Computed values

formula  symmetry  method  remark  result
RbCsGeSe3  C2/m, no. 12  r2SCAN+rVV10  -  average Bader volume per Cs atom 40.0 Å³; average Bader volume per Rb atom 29.4 Å³; average Bader volume per Ge atom 16.1 Å³; average Bader volume per Se atom 41.8 Å³
Zn2ZrSi  P4/mmm, no. 123  r2SCAN  -  real permittivity ε′ at 633 nm 8.6; ε″(633 nm) 19
CaZn3F8  Cm  r2SCAN  signs depend on the cell's orientation  piezo coefficient d11 -4.3 pC/N; piezo coefficient d12 1.3 pC/N; piezo coefficient d13 -1.2 pC/N; piezo coefficient d15 3.2 pC/N; piezo coefficient d24 -4.6 pC/N; piezo coefficient d26 1.6 pC/N
Mo5Ta4Hf  P4/mmm, no. 123  r2SCAN  -  σ_abs/V for a small spherical nanoparticle in water at λ = 400–700 nm 14 μm²/μm³; σ_abs/V for a small spherical nanoparticle in water at λ = 700–1350 nm 4.0 μm²/μm³